1. Ca2MoO4F (C2/m, #12): r²SCAN+U m_e* along b 40 mₑ
2. SnV3O8 (Cm, #8): r²SCAN+U and HSE06 centre of the most intense infrared absorption band 454 cm-1, absolute infrared intensity of the most intense band 3358 km/mol, sum of IR intensities 14362 km/mol, maximum polar-mode LO frequency ω_LO 1025 cm-1
3. Ti2Rh (I4/mmm), -3.6% biaxial strain in the (001) plane, other dimensions held: DFT-HSE06 lowest zone-center optical phonon frequency (negative if imaginary) 202.5 cm-1
4. GaVO3 (Pnma, #62): r²SCAN+U electric field gradient V_zz at Ga 6.75 ×10²¹ V/m², Ga quadrupolar asymmetry parameter η_Q 0.98, absolute value of eQV_zz/h at the gallium nucleus 27.9 MHz, maximum gallium nuclear quadrupole resonance (NQR) frequency 16.0 MHz, electric field gradient V_zz at V 4.62 ×10²¹ V/m², V quadrupolar asymmetry parameter η_Q 0.67
5. MoRh3Al2 (P4/mmm, #123): WC density of states N(E) averaged over approximately E_F ± 0.2 eV 0.399 states/eV per atom
6. Sr2Mg3GaSn4 (P-4m2, #115): DFT-r2SCAN ⟨q_Bader⟩(Sr) 1.41 e, ⟨q_Bader⟩(Mg) 1.45 e, ⟨q_Bader⟩(Ga) -0.19 e, ⟨q_Bader⟩(Sn) -1.74 e
7. Cr2WF8 (P-1): r²SCAN+U average on-site force constant of Cr 191 N/m, average on-site force constant of W 586 N/m, average on-site force constant of F 130 N/m
8. BaSr3Mg2Sb4 (Cm): vdW-DF formation energy from the elements -1.1 eV per atom
9. CaPa2F11 (Ibam, #72): DFT-r2SCAN electric field gradient V_zz at Ca 2.06 ×10²¹ V/m², Ca quadrupolar asymmetry parameter η_Q 0.28, absolute value of eQV_zz/h at the calcium nucleus 2.04 MHz, maximum calcium nuclear quadrupole resonance (NQR) frequency 0.433 MHz
10. SmCuAl (P-62m): DFT-r2SCAN mean atomic volume 20 Å^3/atom
11. Ga3AsSb2 (P3m1, #156): BLYP density of states N(E) averaged over approximately E_F ± 0.2 eV 0.059 states/eV per atom
12. MgAg4Ga4 (C2/m, #12): DFT-r2SCAN bare Drude plasma energy 6.72 eV, lowest bare plasma energy over all polarisations 6.50 eV, ħω of the lowest plasmon 11.52 eV, LSPR quality factor −ε′/ε″ (λ = 633 nm) 1.3, solar absorptance of an opaque sample 21 %, T_lum (film thickness 10 nm) 23 %
13. BiSc2IrO8 (Cmmm, #65), at 300 K: DFT-r2SCAN a-axis lattice thermal conductivity of a single 100 nm grain 8.5 W m⁻¹ K⁻¹, κ_L along b in a single 100 nm grain 7.3 W m⁻¹ K⁻¹, phonon thermal conductivity in the c direction inside one 100 nm grain 15 W m⁻¹ K⁻¹
14. Pd4SnBi (F-43m): PET-MAD-S 1.6 (machine-learned potential) formation energy from the elements -0.1 eV per atom
15. NbSn2 (P6222, #180): DFT-r2SCAN 400–700 nm absorption cross section per volume of a sphere in water in the small-particle limit 9.4 μm²/μm³, 700–1350 nm absorption cross section per volume of a sphere in water in the small-particle limit 2.8 μm²/μm³
16. HfAuIn (I4/mmm, #139): DFT-r2SCAN Hf quadrupolar asymmetry parameter η_Q 0.00, electric field gradient V_zz at In -16.0 ×10²¹ V/m², In quadrupolar asymmetry parameter η_Q 0.00
17. Ba3CaTe2Se2 (Ima2, #46): DFT-HSE06 E − E(Cmmm ordering) -37.67 meV/atom
18. LiNiBO3 (P-1, #2): DFT-HSE06 highest Ni on-site moment magnitude within atom-centered spheres 1.70 Bohr magnetons
19. Ni2Sc2Te5 (C2/m, #12): r²SCAN+rVV10 (remark: the magnetic order is undecided) net spin moment 0.0 μB per atom
20. Nb2Te (P4/nmm, #129): r²SCAN+D4 incompressibility 66 GPa
21. Y2NiIr4Ga3 (P-4m2, #115): DFT-r2SCAN μ_0M 0.049 T, DOS spin polarization at E_F -27 %
22. Ir2GeSb (Pmc21, #26): DFT-r2SCAN absolute value of eQV_zz/h at the antimony nucleus 137 MHz, maximum antimony nuclear quadrupole resonance (NQR) frequency 36.8 MHz
23. LaPdGeN (P4/nmm, #129): DFT-r2SCAN mean atomic volume 18 Å^3/atom
24. S2Br2 (Aea2, #41): an optimally tuned hybrid (PBE-based, with a spin-orbit correction) offset of the lowest direct gap above the band gap, calculated with the optimally tuned hybrid 0.19 eV